DFT results

We ran HSE on chalcopyrite-type zinc tin phosphide (ε_biax = +0.8% in the (100) plane) and found that its calculated smallest direct gap is 1.573 eV. In experiments on unstrained ZnSnP2 (chalcopyrite, I-42d), the band gap is 1.66 eV (at Γ).
We ran r²SCAN on Cd2Pt3O8 (R-3m) and found that its electron density of states mass is 3.8 m_e, its effective density of conduction states at 300 K is 1.9e+20 per cm³, its distance to the next conduction band is 0.29 eV, its hole mass is 6.2 m_e, its hole density of states mass is 16 m_e and its effective density of valence states at 300 K is 1.5e+21 per cm³.
We ran r²SCAN on VCoNi2 (Amm2) and found that its states at the Fermi level is 0.68 per eV per atom.
When ThRh2 (P6_3/mmc) is calculated with HSE06+SOC, the undoped Seebeck coefficient (a, 300 K) is 7 μV/K, the undoped Seebeck coefficient (a, 600 K) is 18 μV/K, the undoped Seebeck coefficient (a, 900 K) is 20 μV/K, the undoped Seebeck coefficient (c, 300 K) is -17 μV/K, the undoped Seebeck coefficient (c, 600 K) is -17 μV/K and the undoped Seebeck coefficient (c, 900 K) is -10 μV/K.
We ran r²SCAN with HSE06 band edges on S vacancy in Sc3InS6 (R3) (site 9b at 0.0 0.69 0.6) (remark: further charges may be stable) and found that its zero phonon line (hole capture at charge 0) is 1.37 eV and its classical barrier to nonradiative capture (hole capture at charge 0) is 0.01 eV.
When NbRh2Fe (P4/mmm) is calculated with PBEsol+DMFT, the largest lasting moment of a d shell in the paramagnet is 2.630 μB and the largest instantaneous moment of a d shell is 2.796 μB.
When Cs6Au2OCl2 (C2/m) is calculated with r²SCAN+rVV10, the volume is 42.9 Å³ per atom.
We ran HSE on KLiZnSe2 (I-4m2) and found that its calculated band gap is 2.87 eV.